| Crystal | Space group | System | Method | Result | experiment |
|---|---|---|---|---|---|
| rhombohedral elemental selenium | R-3 | pressurized to 1.5 GPa | HSE06+D3 | a-axis length 11.07 Å; cell length c 4.395 Å; D<sub>calc</sub> 5.061 g/cc; mean nearest-neighbour distance 2.347 Å | Se (rhombohedral Se6, R-3) at ambient pressure: density = 4.71 g/cm³; Se (rhombohedral, R-3) at ambient pressure: a = 11.36, c = 4.43 Å |
| orthorhombic Li<sub>3</sub>RhH<sub>6</sub> | Pnma | - | DFT-r2SCAN | EFG V<sub>zz</sub> (Rh) 1.81 ×10²¹ V/m²; EFG asymmetry parameter η at the Rh site 0.28 | - |
| tetragonal Ir<sub>8</sub>Li<sub>3</sub>MgGe<sub>4</sub> | I4/mmm | - | DFT-PBEsol | density of states within about 0.4 eV of the Fermi energy 0.239 states/eV per atom; arithmetic mean of the Voigt and Reuss shear moduli 93.02 GPa; Hill-averaged Young's modulus 240.5 GPa; C<sub>11</sub> 352.0 GPa; C<sub>12</sub> 149.5 GPa; C<sub>13</sub> 110.7 GPa | - |
| trigonal Ba<sub>2</sub>H<sub>3</sub>At | P-3m1 | - | r2SCAN shifted to the HSE06 gap | photon energy at which the direct absorption coefficient reaches 1 μm⁻¹ 3.38 eV; calculated absorption onset relative to the band gap 0.29 eV; photon energy at which the direct absorption coefficient reaches 10 μm⁻¹ 3.66 eV; α at 589 nm (direct transitions only) 0.00 per μm; η<sub>max</sub> of an ideal 0.5 μm thick solar cell (direct transitions only) 1.6 % | - |
| orthorhombic Mg<sub>2</sub>Ag<sub>3</sub>Ga<sub>3</sub> | Pmmm | - | DFT-r2SCAN | unscreened Drude plasma frequency ħω_p 7.88 eV; smallest eigenvalue of the unscreened plasma frequency tensor 7.50 eV; lowest bulk plasmon energy 11.62 eV; −ε′/ε″ (633 nm) 1.0; opaque-surface solar absorptance α<sub>sol</sub> 18 %; VLT (10 nm film) 19 % | - |
| rhombohedral CaMgTi<sub>2</sub>O<sub>6</sub> | R3 | - | DFT-r2SCAN | avg. Bader charge (Ca) 1.59 e; avg. Bader charge (Mg) 1.76 e; avg. Bader charge (Ti) 2.31 e; avg. Bader charge (O) -1.33 e | - |
| orthorhombic Cu<sub>14</sub>AuAs | Amm2 | - | DFT-r2SCAN | EFG V<sub>zz</sub> (As) 6.60 ×10²¹ V/m²; EFG asymmetry parameter η at the As site 0.28; As quadrupolar coupling magnitude 49.6 MHz; maximum arsenic nuclear quadrupole resonance (NQR) frequency 25.1 MHz | - |
| cubic Cs<sub>2</sub>TlBiSe<sub>3</sub> | P2<sub>1</sub>3 | - | r2SCAN+rVV10 | D<sub>calc</sub> 5.80 g/cc; E<sub>compound</sub> − E<sub>competing</sub> phases 42 meV atom⁻¹; cohesive energy per atom 2.97 eV per atom | - |
| orthorhombic ordered Hg<sub>0.5</sub>Cd<sub>0.5</sub>Te | Pbam | - | HSE06+D3 | calculated lowest direct bandgap 1.23 eV; calculated energy gap including spin-orbit interaction 0.97 eV; D<sub>calc</sub> 7.29 g/cc; E<sub>compound</sub> − E<sub>competing</sub> phases 22 meV atom⁻¹ | - |
| hexagonal cuprous cyanide | P6mm | +2.4% equibiaxial strain in (11-20) | DFT-r2SCAN | calculated bandgap 1.41 eV | - |
| PrAs | Fm-3m | - | r2SCAN+D4 | E<sub>f</sub> -1.78 eV per atom | formation enthalpy = -73.4 kcal/mol (NaCl structure) |
| orthorhombic Ba<sub>6</sub>Ca<sub>5</sub>Au<sub>4</sub>Si<sub>2</sub> | Amm2 | spin-unpolarized | DFT-r2SCAN | D<sub>calc</sub> 5.27 g/cc; cohesive energy per atom 3.20 eV per atom; DOS at the Fermi level 0.399 per eV per atom | - |
| monoclinic Sc<sub>4</sub>Sb<sub>2</sub>AsSe | P2/m | - | DFT-r2SCAN | absorptive part of the interband relative permittivity at 3 eV 12; absorptive part of the interband relative permittivity at 5 eV 7.9 | - |
| tetragonal V<sub>4</sub>MnRu<sub>5</sub> | P4/mmm | - | DFT-r2SCAN | absorptive part of the interband relative permittivity at 3 eV 32; absorptive part of the interband relative permittivity at 5 eV 12 | - |
| rhombohedral LaNi<sub>2</sub>Cu | R-3m | - | DFT-r2SCAN | EFG V<sub>zz</sub> (La) -6.80 ×10²¹ V/m²; EFG asymmetry parameter η at the La site 0.00; La quadrupolar coupling magnitude 33.9 MHz; maximum lanthanum nuclear quadrupole resonance (NQR) frequency 7.26 MHz; EFG V<sub>zz</sub> (Ni) 6.92 ×10²¹ V/m²; EFG asymmetry parameter η at the Ni site 0.00 | - |
| rhombohedral C<sub>9</sub>H<sub>12</sub>F<sub>9</sub>OP | R3c | - | r2SCAN+rVV10 | electron DOS mass m<sub>de</sub> 1.3 m0; effective density of states for electrons at T = 300 K 3.5e+19 cm^-3; splitting between the lowest and second-lowest conduction bands 0.72 eV; hole mass 5.8 m0; valence band DOS mass 18 m0; effective density of states in the valence band at 300 K 1.9e+21 cm^-3 | - |